Computed values

Calculations on Si-site C in non-crystalline Si0.4N0.4O0.2 (site-averaged) with HSE06 (remark: this method failed its lab check in oxides; a learned potential made the glass) yield an effective correlation energy U (charge -1) of -0.82 eV.